Simulation summary

Cu2InGaTe2Se2 (space group C2) (temperature: 300 K) was studied in r²SCAN+rVV10, where its a-axis lattice thermal conductivity equals 5.3 W/mK, its phonon thermal conductivity along b equals 5.5 W/mK and its c-axis phonon thermal conductivity kph equals 5.8 W/mK.
Within hybrid DFT (HSE06), SrCdSi (space group I-4m2) is found to have a lowest Γ-point phonon frequency excluding acoustic modes (imaginary reported as negative) of 77.29 cm-1.